Calculated properties

crystalline Pd3Re on amorphous Al2O3 with 2 O/nm² between them by r2SCAN (remark: a learned potential made the glass; this method failed its lab check) -> effective work function 5.280 eV
Ag gate on a-HfSiO4 by r2SCAN (remark: a learned potential made the glass; this method failed a lab check: effective work function on HfO₂) -> effective work function 4.173 eV
crystalline TiC gate on a-Al2O3, interfacial oxygen 7 nm⁻² by r2SCAN (remark: a learned potential made the glass; this method failed its lab check) -> effective work function 3.998 eV
AlNi on amorphous Al2O3 by r2SCAN (remark: a learned potential made the glass; this method failed a lab check: effective work function on HfO₂) -> effective work function 3.81 eV
largely disordered Al3Ni gate on a-Al2O3, interfacial oxygen 7 nm⁻² by r2SCAN (remark: a learned potential made the glass; this method failed its lab check) -> effective work function 3.915 eV
crystalline Hf3MoC4 gate on a-Al2O3, interfacial oxygen 2 nm⁻² by r2SCAN (remark: a learned potential made the glass; this method failed its lab check) -> effective work function 5.277 eV
SbSn gate on a-Al2O3 by r2SCAN (remark: a learned potential made the glass; this method failed a lab check: effective work function on HfO₂) -> effective work function 4.26 eV
LuNb on amorphous SiO2 by r2SCAN (remark: a learned potential made the glass) -> effective work function 3.229 eV, work function of the parted electrode 2.957 eV
crystalline Nb3Cd on amorphous ZrO2 with 4.5 O/nm² between them by r2SCAN (remark: a learned potential made the glass; this method failed its lab check) -> effective work function 3.928 eV
largely disordered Al3Ir gate on a-HfO2, interfacial oxygen 7 nm⁻² by r2SCAN (remark: a learned potential made the glass; this method failed its lab check) -> effective work function 3.517 eV
crystalline TaAlC2 gate on a-HfSiO4, interfacial oxygen 7 nm⁻² by r2SCAN (remark: a learned potential made the glass; this method failed its lab check) -> effective work function 4.164 eV
crystalline MoTaC2 gate on a-HfO2, interfacial oxygen 7 nm⁻² by r2SCAN (remark: a learned potential made the glass; this method failed its lab check) -> effective work function 4.291 eV